Computed values

Ir2Si on top of Si (100), with Ag segregation was studied in r2SCAN with HSE06 band edges (remark: this method failed its lab check), where its electron barrier height equals 0.72 eV and its hole barrier height equals 0.40 eV.
Within r2SCAN+rVV10 with HSE06 band edges, P63/mmc Ru(0001) on P63/m AcCl3(11-20) (remark: this method failed a lab check: a barrier's change between two metals on one substrate) is found to have an electron barrier height of 2.10 eV and a hole barrier height of 4.18 eV.
Within r2SCAN+rVV10 with HSE06 band edges, a film of CuZn (110) on scheelite-type LiYF4 (101) is found to have an electron barrier height of 4.09 eV.
Co(0001) on MgWO4(010) (wolframite structure) was studied in r2SCAN+rVV10 with HSE06 band edges, where its electron barrier height equals 0.75 eV.